| crystal | space group | measured | method | remark | result |
|---|---|---|---|---|---|
| K2LaNb5O15 | P4/mbm | - | r2SCAN | - | energy above hull 0.0 meV/atom; cohesive energy 6.50 eV/atom; density 4.90 g/cm³ |
| UK$_{2}$CsF$_{8}$ | I4/mmm, No. 139 | - | r²SCAN+U | - | energy above hull 10 meV/atom; density 4.47 g/cm³ |
| CaSb2F8 | C2/m | - | r²SCAN+rVV10 | - | energy above hull 23 meV/atom; cohesive energy 4.33 eV/atom; density 4.24 g/cm³; formation energy with spin-orbit coupling -2.964 eV/atom |
| C$_{11}$H$_{9}$CuN$_{2}$O$_{6}$P | P$\bar{1}$, No. 2 | - | r²SCAN+rVV10 | - | energy above hull 196 meV/atom; cohesive energy 5.20 eV/atom; density 2.06 g/cm³ |
| Ba2CrMoO6 | I4/mmm | - | r²SCAN+U | - | energy above hull 14 meV/atom; density 6.68 g/cm³ |
| Th$_{2}$SbON | I$\bar{4}$m2, No. 119 | Th2SbON ((Na0.25Bi0.75)2O2Cl type, I4/mmm): density = 9.76 g/cm³ (oxygen saturated, X-ray density) | r2SCAN | - | energy above hull 8 meV/atom; cohesive energy 6.87 eV/atom; density 9.65 g/cm³; formation energy with spin-orbit coupling -2.463 eV/atom |
| CH$_{3}$NdO$_{7}$S | P4$_{1}$, No. 76 | - | r²SCAN+rVV10 | 4f levels left out | energy above hull 34 meV/atom; density 3.68 g/cm³ |
| V$_{2}$ZrLi$_{3}$Se$_{6}$ | C2/m, No. 12 | - | r2SCAN | - | energy above hull 2 meV/atom; cohesive energy 4.25 eV/atom; density 4.89 g/cm³ |
| AuCoO$_{2}$ | R$\bar{3}$m, No. 166 | - | r²SCAN+U | - | energy above hull 0.0 meV/atom; density 10.88 g/cm³; formation energy with spin-orbit coupling -0.866 eV/atom |
| BeCsAsO$_{4}$ | Pna2$_{1}$, No. 33 | - | r2SCAN | - | energy above hull 0.0 meV/atom; cohesive energy 4.77 eV/atom; density 4.34 g/cm³ |
| Fr2NbAtBr5 | I4mm | - | r²SCAN+rVV10 | - | energy above hull 11 meV/atom; density 5.66 g/cm³; formation energy with spin-orbit coupling -1.426 eV/atom |
| YB$_{3}$O$_{6}$ | Ibam, No. 72 | - | r2SCAN | - | energy above hull 0.0 meV/atom; cohesive energy 6.94 eV/atom; density 3.69 g/cm³ |
| LiPaBr4 | C2/m | - | r²SCAN+rVV10 | - | energy above hull 62 meV/atom; cohesive energy 4.01 eV/atom; density 5.20 g/cm³; formation energy with spin-orbit coupling -1.594 eV/atom |
| C15H11N3O6 | P-1 | - | r²SCAN+rVV10 | - | energy above hull 289 meV/atom; cohesive energy 5.22 eV/atom; density 1.59 g/cm³ |
| double perovskite TaScBa$_{2}$O$_{6}$ | Fm$\bar{3}$m, No. 225 | - | r2SCAN | - | energy above hull 0.0 meV/atom; cohesive energy 6.81 eV/atom; density 7.09 g/cm³; formation energy with spin-orbit coupling -3.500 eV/atom |
| ScTlNa$_{2}$I$_{6}$ | R3, No. 146 | - | r²SCAN+rVV10 | - | energy above hull 45 meV/atom; cohesive energy 3.02 eV/atom; density 4.57 g/cm³; formation energy with spin-orbit coupling -1.235 eV/atom |
| HfCuKSe$_{2}$S | Cmcm, No. 63 | - | r2SCAN | - | energy above hull 0.0 meV/atom; cohesive energy 4.55 eV/atom; density 5.71 g/cm³; formation energy with spin-orbit coupling -1.360 eV/atom |
| TlYB$_{2}$O$_{6}$ | R$\bar{3}$, No. 148 | - | r2SCAN | - | energy above hull 13 meV/atom; cohesive energy 6.09 eV/atom; density 5.82 g/cm³; formation energy with spin-orbit coupling -2.516 eV/atom |
| Cs2InGaBr6 | Fm-3m | - | r²SCAN+rVV10 | - | energy above hull 44 meV/atom; cohesive energy 3.00 eV/atom; density 4.45 g/cm³ |
| Sr3CoIrO6 | C2/c | - | r²SCAN+U | - | energy above hull 0.0 meV/atom; density 6.80 g/cm³; formation energy with spin-orbit coupling -2.285 eV/atom |
| C$_{6}$H$_{14}$O | C2/m, No. 12 | - | r²SCAN+rVV10 | - | energy above hull 78 meV/atom; cohesive energy 4.15 eV/atom; density 1.06 g/cm³ |
| NaRb$_{2}$Cs$_{3}$Cl$_{6}$ | C2/m, No. 12 | - | r²SCAN+rVV10 | - | energy above hull 53 meV/atom; cohesive energy 3.32 eV/atom; density 3.15 g/cm³ |
| ScY$_{2}$Cs$_{3}$S$_{6}$ | C2/m, No. 12 | - | r²SCAN+rVV10 | - | energy above hull 10 meV/atom; cohesive energy 4.92 eV/atom; density 4.08 g/cm³ |
| V$_{2}$TlCs$_{3}$O$_{8}$ | P$\bar{3}$m1, No. 164 | - | r2SCAN | - | energy above hull 22 meV/atom; cohesive energy 4.77 eV/atom; density 5.24 g/cm³; formation energy with spin-orbit coupling -2.175 eV/atom |